At the r²SCAN+U level, Cs2MnO2 [Ibam] shows a largest atomic moment of 3.94 μB, a magnetisation of 0.00 T and a lead of parallel spins over the best other order of -116 meV per magnetic atom.